Simulation summary

DFT (PBEsol) run on hexagonal TaB2 finished: unit cell volume (3 atoms) = 27.15 Å³, volume per atom = 9.050 Å³
r²SCAN+rVV10 run on AlSbI6 (R-3) finished: unit cell volume (hexagonal axes, 24 atoms) = 873.4 Å³
r²SCAN+rVV10 run on trigonal YCuTe2 (P3m1, #156) finished: unit cell volume (4 atoms) = 111.1 Å³
HSE06+D3 run on monoclinic TaSI2 (C2/m, #12) finished: unit cell volume (16 atoms) = 476.6 Å³
PBE+D3(BJ) run on orthorhombic B2NP (Pmm2, #25) finished: unit cell volume = 95.36 Å³, number of atoms in the cell = 8
vdW-DF3-opt2 run on hexagonal YZrNi4Ga2 (P-6m2, #187) finished: unit cell volume (8 atoms) = 121.1 Å³
PET-OMat-S (machine-learned potential) run on orthorhombic MnFe2Co (Cmmm, #65) finished: unit cell volume = 90.26 Å³, number of atoms in the cell = 8, volume per atom = 11.28 Å³
r²SCAN+rVV10 run on tetragonal Hg2PoF5 (P41212, #92) finished: unit cell volume (Z = 4) = 580.8 Å³, volume per atom = 18.15 Å³
r2SCAN meta-GGA run on Ti3Cu2O (P4132) finished: unit cell volume = 301.4 Å³, number of formula units Z = 4
PET-OMat-S (machine-learned potential) run on orthorhombic Y2ErZn6Al6 (Fmmm, #69) finished: unit cell volume = 1108 Å³, number of formula units Z = 4
PBE+D3(BJ) run on Ga5Al3Se8 (P3m1) finished: unit cell volume = 391.6 Å³, number of atoms in the cell = 16
BEEF-vdW run on tetragonal OsIn3 (P42/mnm, #136) finished: unit cell volume (Z = 4) = 379.5 Å³
SevenNet-0 (machine-learned potential) run on rock-salt RuH finished: unit cell volume = 67.86 Å³, number of formula units Z = 4
r²SCAN+rVV10 run on tetragonal BaCaCl2F2 (P4mm, #99) finished: unit cell volume = 119.4 Å³, number of formula units Z = 1
r²SCAN+rVV10 run on trigonal Tl2TcCl6 (P-3m1, #164) finished: unit cell volume = 229.7 Å³, number of atoms in the cell = 9
SevenNet-l3i5 (machine-learned potential) run on PdNiGeSi (Pmn21) finished: unit cell volume = 115.9 Å³, number of formula units Z = 2, volume per atom = 14.49 Å³